First-principles data

ordered Hf0.5Ti0.5Rh (P4/mmm) by DFT (r2SCAN) => unscreened Drude plasma energy 4.91 eV, lowest bare plasma energy over all polarisations 4.80 eV, ħω of the lowest plasmon 12.70 eV, solar energy absorption of an opaque layer 42 %, T_lum (film thickness 10 nm) 23 %, width of the photon-energy range with hyperbolic dispersion 0.00 eV